First-principles data

Q: What does r²SCAN+rVV10 give for KHoO2 (R-3m, No. 166) (remark: 4f moments left out)?
A: The total spin moment per formula unit is 0.00 μB.

Q: What does vdW-DF-cx give for SrCoCu4 (P-6m2) (remark: another spin order may be lower)?
A: The net magnetic moment is 0.84 μB/formula unit.

Task: estimate the r²SCAN+rVV10 result for Cs3AsS3 (P213, No. 198).
Answer: M_tot 0.00 μB per formula unit

Q: What does PBE0 give for CuCrO2 (R-3m) (remark: in its own antiferromagnetic order)?
A: The total magnetic moment is 0.00 μB/formula unit.

Task: estimate the r²SCAN result for SrHf4N5 (I4/m).
Answer: net magnetic moment 0.00 μB/formula unit

Q: What does GGA-PBE give for NiCoGeO4 (Imma)?
A: The net moment per formula unit is 0.00 μB.

Task: estimate the r²SCAN result for U2Tc (Cmmm).
Answer: total magnetic moment 0.27 μB/formula unit

Task: estimate the r²SCANh result for Li4Be3Ge2O9 (P63cm, No. 185).
Answer: magnetic moment per formula unit 0.00 μB

Q: What does r²SCAN give for HfZnGa5P7 (C222, No. 21)?
A: The total magnetic moment per formula unit is 0.00 μB.

Q: What does r²SCAN give for Ac3Mg3Ni2Zn (P-62m, No. 189)?
A: The magnetic moment per formula unit is 0.00 μB.

Q: What does r²SCAN give for Eu2In (Pnma)?
A: The total spin moment per formula unit is 0.00 μB.

Q: What does GGA-PBEsol give for PdRuSi (P-62m, No. 189)?
A: The magnetic moment is 0.23 μB per formula unit.

Q: What does r²SCAN give for CaHfSi2O7 (C2)?
A: The total spin moment is 0.00 μB/formula unit.

Q: What does GGA-PBE give for ScNiB2 (Pnma)?
A: The magnetic moment per formula unit is 0.00 μB.

Q: What does r²SCAN+rVV10 give for InSn3Sb (P21/m, No. 11)?
A: The total spin moment is 0.00 μB/formula unit.

Q: What does GGA-PBE give for C15 CaPt2?
A: The magnetic moment is 0.00 μB per formula unit.

Q: What does HSE06+D3 give for Cu7Ga11S20 (P222, No. 16)?
A: The net moment per formula unit is 0.00 μB.

Task: estimate the r²SCAN+rVV10 result for K3Pu3VS8 (R-3m, No. 166).
Answer: total spin moment 16.00 μB/formula unit

Q: What does r²SCAN give for TlZrS2 (P63/mmc, No. 194)?
A: The total spin moment per formula unit is 0.00 μB.

Q: What does MGGAC give for Fe6CoMn2Ni3 (P4mm) (remark: another spin order may be lower)?
A: The magnetic moment is 26.55 μB/formula unit.

Q: What does GGA-PBEsol give for Hf2TiWO8 (Pmmm, No. 47) (remark: doubtful; another spin order may be lower)?
A: The total magnetic moment is 0.91 μB/formula unit.

Task: estimate the r²SCAN result for BaSn2P2 (R-3m, No. 166).
Answer: magnetic moment 0.00 μB per formula unit

Task: estimate the r²SCAN result for Ba3Ca3IrGa2 (P-62m, No. 189).
Answer: net magnetic moment 0.00 μB/formula unit

Task: estimate the GGA-PBE result for VNiSi (F-43m) (remark: another spin order may be lower).
Answer: magnetic moment 0.90 μB/formula unit